Computed values

- orthorhombic barium dititanate (space group Pnma, orthorhombic), gap: HSE06, wavelength: 589, thickness: 500: r2SCAN with independent particles and HSE06's gap, at 589 nm refractive index at 589 nm (for photon energies below the direct gap) 2.092, double refraction at 589 nm (if that is longer than the direct-gap wavelength) 0.107